AgBO2 (Cc), electrons | HSE06 with spin–orbit coupling | peak thermoelectric power factor per relaxation time at 300 K: 4.0 ×10¹⁰ W/(m K² s) | peak thermoelectric power factor per relaxation time at 600 K: 11 ×10¹⁰ W/(m K² s) | peak thermoelectric power factor per relaxation time at 900 K: 20 ×10¹⁰ W/(m K² s)
GeSeS (Pmm2), electrons | HSE06 with spin–orbit coupling | peak thermoelectric power factor per relaxation time at 300 K: 6.7 ×10¹⁰ W/(m K² s) | peak thermoelectric power factor per relaxation time at 600 K: 24 ×10¹⁰ W/(m K² s) | peak thermoelectric power factor per relaxation time at 900 K: 49 ×10¹⁰ W/(m K² s)
Lu2Si2O7 (P4_32_12), electrons | r²SCAN with spin–orbit coupling | peak thermoelectric power factor per relaxation time at 300 K: 2.8 ×10¹⁰ W/(m K² s) | peak thermoelectric power factor per relaxation time at 600 K: 6.9 ×10¹⁰ W/(m K² s) | peak thermoelectric power factor per relaxation time at 900 K: 11 ×10¹⁰ W/(m K² s)
ordered Sr0.8Ca0.2O (I4/m), electrons | r²SCAN with spin–orbit coupling | peak thermoelectric power factor per relaxation time at 300 K: 11 ×10¹⁰ W/(m K² s) | peak thermoelectric power factor per relaxation time at 600 K: 30 ×10¹⁰ W/(m K² s) | peak thermoelectric power factor per relaxation time at 900 K: 51 ×10¹⁰ W/(m K² s)
Ba3Ag2Te4 (C2/m), electrons | HSE06 with spin–orbit coupling | peak thermoelectric power factor per relaxation time at 300 K: 5.5 ×10¹⁰ W/(m K² s) | peak thermoelectric power factor per relaxation time at 600 K: 14 ×10¹⁰ W/(m K² s) | peak thermoelectric power factor per relaxation time at 900 K: 22 ×10¹⁰ W/(m K² s)
SrZnCl4 (I4_1/a), holes | r²SCAN with spin–orbit coupling | peak thermoelectric power factor per relaxation time at 300 K: 12 ×10¹⁰ W/(m K² s) | peak thermoelectric power factor per relaxation time at 600 K: 18 ×10¹⁰ W/(m K² s) | peak thermoelectric power factor per relaxation time at 900 K: 18 ×10¹⁰ W/(m K² s)
CuZnGaSe3 (Cm), holes | HSE06 with spin–orbit coupling | peak thermoelectric power factor per relaxation time at 300 K: 11 ×10¹⁰ W/(m K² s) | peak thermoelectric power factor per relaxation time at 600 K: 22 ×10¹⁰ W/(m K² s) | peak thermoelectric power factor per relaxation time at 900 K: 33 ×10¹⁰ W/(m K² s)
SiTe (Cm), electrons | r²SCAN with spin–orbit coupling (remark: The undoped crystal's own electrons and holes change the coefficient by 10 μV/K or more up to 10¹⁸ per cm³ at 600 K and up to 10¹⁹ at 900 K, and the second set's often at heavier doping and lower temperature too. Those values hang on the gap, and on giving electrons and holes the same relaxation time. r2SCAN usually makes a gap too narrow. HSE06 gives these bands a gap of 0.92 eV) | peak thermoelectric power factor per relaxation time at 300 K: 16 ×10¹⁰ W/(m K² s) | peak thermoelectric power factor per relaxation time at 600 K: 41 ×10¹⁰ W/(m K² s) | peak thermoelectric power factor per relaxation time at 900 K: 67 ×10¹⁰ W/(m K² s)
ordered CdTe0.25Se0.75 (R3m), holes | r²SCAN with spin–orbit coupling (remark: The undoped crystal's own electrons and holes change the coefficient by 10 μV/K or more up to 10¹⁹ per cm³ at 600 K and up to 10¹⁹ at 900 K, and the second set's often at heavier doping and lower temperature too. Those values, of which some even have their sign reversed, hang on the gap, and on giving electrons and holes the same relaxation time. r2SCAN usually makes a gap too narrow. HSE06 gives these bands a gap of 0.63 eV) | (S²σ/τ)_max at T = 900 K subject to abs(S) ≥ 100 μV/K: 7.7 ×10¹⁰ W/(m K² s)
CaY2Te4 (P2/m), electrons | r²SCAN with spin–orbit coupling (remark: The undoped crystal's own electrons and holes change the coefficient by 10 μV/K or more up to 10¹⁹ per cm³ at 900 K, and the second set's often at heavier doping and lower temperature too. Those values hang on the gap, and on giving electrons and holes the same relaxation time. r2SCAN usually makes a gap too narrow. HSE06 gives these bands a gap of 0.90 eV) | peak thermoelectric power factor per relaxation time at 300 K: 7.9 ×10¹⁰ W/(m K² s) | peak thermoelectric power factor per relaxation time at 600 K: 26 ×10¹⁰ W/(m K² s) | peak thermoelectric power factor per relaxation time at 900 K: 49 ×10¹⁰ W/(m K² s)
Cd2ZnTe3 (Cc), electrons | r²SCAN with spin–orbit coupling | peak thermoelectric power factor per relaxation time at 300 K: 1.2 ×10¹⁰ W/(m K² s) | peak thermoelectric power factor per relaxation time at 600 K: 3.3 ×10¹⁰ W/(m K² s) | peak thermoelectric power factor per relaxation time at 900 K: 6.0 ×10¹⁰ W/(m K² s)
Mg3Ga2Se6 (R3), electrons | r²SCAN with spin–orbit coupling | peak thermoelectric power factor per relaxation time at 300 K: 2.0 ×10¹⁰ W/(m K² s) | peak thermoelectric power factor per relaxation time at 600 K: 5.3 ×10¹⁰ W/(m K² s) | peak thermoelectric power factor per relaxation time at 900 K: 9.1 ×10¹⁰ W/(m K² s)
Sc2P3N7 (P-421m), electrons | r²SCAN with spin–orbit coupling | peak thermoelectric power factor per relaxation time at 300 K: 4.4 ×10¹⁰ W/(m K² s) | peak thermoelectric power factor per relaxation time at 600 K: 9.8 ×10¹⁰ W/(m K² s) | peak thermoelectric power factor per relaxation time at 900 K: 13 ×10¹⁰ W/(m K² s)
Hf2Pt2InSb (I-42d), electrons | HSE06 with spin–orbit coupling | peak thermoelectric power factor per relaxation time at 300 K: 13 ×10¹⁰ W/(m K² s) | peak thermoelectric power factor per relaxation time at 600 K: 32 ×10¹⁰ W/(m K² s) | peak thermoelectric power factor per relaxation time at 900 K: 51 ×10¹⁰ W/(m K² s)
ordered Mg0.2Hg0.8Se (I-4m2), holes | HSE06 with spin–orbit coupling | peak thermoelectric power factor per relaxation time at 300 K: 4.8 ×10¹⁰ W/(m K² s) | peak thermoelectric power factor per relaxation time at 600 K: 14 ×10¹⁰ W/(m K² s) | peak thermoelectric power factor per relaxation time at 900 K: 28 ×10¹⁰ W/(m K² s)
BiSiSe3 (R-3), electrons | HSE06 with spin–orbit coupling | (S²σ/τ)_max at T = 300 K subject to abs(S) ≥ 100 μV/K: 2.2 ×10¹⁰ W/(m K² s) | (S²σ/τ)_max at T = 600 K subject to abs(S) ≥ 100 μV/K: 8.0 ×10¹⁰ W/(m K² s) | (S²σ/τ)_max at T = 900 K subject to abs(S) ≥ 100 μV/K: 19 ×10¹⁰ W/(m K² s)
anti-K2NiF4-type Ba4As2O, electrons | r²SCAN with spin–orbit coupling (remark: The undoped crystal's own electrons and holes change the coefficient by 10 μV/K or more up to 10¹⁸ per cm³ at 900 K, and the second set's often at heavier doping and lower temperature too. Those values hang on the gap, and on giving electrons and holes the same relaxation time. r2SCAN usually makes a gap too narrow. HSE06 gives these bands a gap of 1.13 eV) | peak thermoelectric power factor per relaxation time at 300 K: 2.6 ×10¹⁰ W/(m K² s) | peak thermoelectric power factor per relaxation time at 600 K: 6.7 ×10¹⁰ W/(m K² s)
KAs4O6(N3) (P6/mmm), electrons | r²SCAN with spin–orbit coupling | peak thermoelectric power factor per relaxation time at 600 K: 12 ×10¹⁰ W/(m K² s) | peak thermoelectric power factor per relaxation time at 900 K: 21 ×10¹⁰ W/(m K² s)
Cu2HgSnSe3S (Cm), electrons | r²SCAN with spin–orbit coupling (remark: The undoped crystal's own electrons and holes change the coefficient by 10 μV/K or more up to 10¹⁸ per cm³ at 300 K, up to 10¹⁹ at 600 K and up to 10²⁰ at 900 K, and the second set's often at heavier doping and lower temperature too. Those values hang on the gap, and on giving electrons and holes the same relaxation time. r2SCAN can close a real gap. HSE06 gives these bands a gap of 0.40 eV) | (S²σ/τ)_max at T = 600 K subject to abs(S) ≥ 100 μV/K: 9.8 ×10¹⁰ W/(m K² s) | (S²σ/τ)_max at T = 900 K subject to abs(S) ≥ 100 μV/K: 22 ×10¹⁰ W/(m K² s)
tetradymite-type Bi2Te2Se (R-3m), electrons | HSE06 with spin–orbit coupling | (S²σ/τ)_max at T = 900 K subject to abs(S) ≥ 100 μV/K: 15 ×10¹⁰ W/(m K² s)
BaAl2Te4 (P4/nbm), electrons | HSE06 with spin–orbit coupling | peak thermoelectric power factor per relaxation time at 300 K: 3.1 ×10¹⁰ W/(m K² s) | peak thermoelectric power factor per relaxation time at 600 K: 9.6 ×10¹⁰ W/(m K² s) | peak thermoelectric power factor per relaxation time at 900 K: 17 ×10¹⁰ W/(m K² s)
AgGaTeSe (I212121), holes | HSE06 with spin–orbit coupling | (S²σ/τ)_max at T = 300 K subject to abs(S) ≥ 100 μV/K: 5.9 ×10¹⁰ W/(m K² s)
LaAg2BiO2Se2 (P4mm), electrons | r²SCAN with spin–orbit coupling (remark: The undoped crystal's own electrons and holes change the coefficient by 10 μV/K or more up to 10¹⁸ per cm³ at 600 K and up to 10¹⁹ at 900 K, and the second set's often at heavier doping and lower temperature too. Those values hang on the gap, and on giving electrons and holes the same relaxation time. r2SCAN usually makes a gap too narrow. HSE06 gives these bands a gap of 0.92 eV) | peak thermoelectric power factor per relaxation time at 300 K: 2.3 ×10¹⁰ W/(m K² s) | peak thermoelectric power factor per relaxation time at 600 K: 6.3 ×10¹⁰ W/(m K² s) | peak thermoelectric power factor per relaxation time at 900 K: 11 ×10¹⁰ W/(m K² s)
CsPb(CO3)F (P-6m2), holes | r²SCAN with spin–orbit coupling | peak thermoelectric power factor per relaxation time at 300 K: 9.7 ×10¹⁰ W/(m K² s) | peak thermoelectric power factor per relaxation time at 600 K: 25 ×10¹⁰ W/(m K² s) | peak thermoelectric power factor per relaxation time at 900 K: 37 ×10¹⁰ W/(m K² s)